Computed values

Ga2O2(SeO3) in C2/m by r2SCAN+rVV10 -> volume 11.8 Å³ per atom
Ga2ZnGeN4 in Pmn2_1, temperature: 300 by Boltzmann equation in r2SCAN -> mean lattice thermal conductivity at 300 K by the Boltzmann equation in r2SCAN 91.44 W/(m K), lattice thermal conductivity in r2SCAN at 300 K in the worst direction 89.1 W/(m K), ratio of the best direction's lattice thermal conductivity to the worst's at 300 K by the Boltzmann equation in r2SCAN 1.06, mean width of the phonons, as a share of their frequency, at 300 K by the Boltzmann equation in r2SCAN 0.45 %, share of the lattice thermal conductivity that is tunnelling between modes at 300 K by the Boltzmann equation in r2SCAN 0.26 %